First-principles data

r2SCAN gives C1 Cr1 Ge1 Mn2 (101) in I4/mcm (C termination above Mn) a work function of 4.84 eV.
r2SCAN gives Cs2FeCuH6 in P-3m1 a volume of 15.8 Å³/atom.
r2SCAN+rVV10 with HSE06 band edges gives BaZrO₃ (110) grown on Cu₂ZnGeS₄ (110) a valence offset (film less substrate) of -2.26 eV and a conduction offset (film less substrate) of 0.755 eV.
r2SCAN with HSE06 band edges predicts that Mg at the Ga position in Ga1 In3 O6 in Ia3̄ (remark: further charges may be stable) has an emission width at 300 K (electron capture at charge 0) of 0.52 eV.
r2SCAN predicts that Hf3NbRu4 in Pmmm has a field gradient Vzz (Nb) of 0.69 ×10²¹ V/m², a field gradient's asymmetry (Nb) of 0.02, a quadrupole coupling size (Nb) of 5.32 MHz and a highest NQR line (Nb) of 0.886 MHz.
r2SCAN predicts that Ag1 Au2 Cu1 in P4/mmm has a mean Bader basin volume (Cu) of 10.9 Å³, a mean Bader basin volume (Ag) of 15.9 Å³ and a mean Bader basin volume (Au) of 18.5 Å³.
r2SCAN+U gives Ba2 Ca1 Co1 F14 Nb2 in C2/c (remark: the magnetic order is undecided) a magnetic moment of 0.05 μB/atom.
r2SCAN predicts that Ga3 Sr2 Zn5 in P4̄m2 has an elastic constant (C11) of 101 GPa, an elastic constant (C12) of 22.4 GPa, an elastic constant (C13) of 48.2 GPa, an elastic constant (C33) of 83.6 GPa, an elastic constant (C44) of 34.6 GPa and an elastic constant (C66) of 26.5 GPa.